First-principles data

formula & symmetry & method & result \\
\hline
LuMn2Si2 & I4/mmm & PBEsol & volume of the conventional unit cell 146.4 Å³; number of formula units Z 2 \\
SrRuTeO6 & P312 & r2SCAN & unit-cell volume 127.5 Å³; number of formula units Z 1 \\
CuLi2InF6 & R3 & PBEsol & unit cell volume (hexagonal axes, Z = 3) 338.3 Å³ \\
La3Tl2 & Immm & rev-vdW-DF2 & unit cell volume (10 atoms) 335.9 Å³; volume per atom 33.59 Å³ \\
VPd6Al & P4/mmm & PBEsol & cell volume V (8 atoms) 113.0 Å³ \\
hcp Zn & P6_3/mmc & r²SCAN+D3(BJ) & unit cell volume (2 atoms) 28.20 Å³; volume per atom 14.10 Å³ \\
Pd3Ga & Pm-3m & HSE06 & unit cell volume (4 atoms) 58.79 Å³; volume per atom 14.70 Å³ \\
Ag2TeO2 & R-3m & r²SCAN+rVV10 & unit cell volume (hexagonal axes) 861.7 Å³; number of atoms in the cell 45; volume per atom 19.15 Å³ \\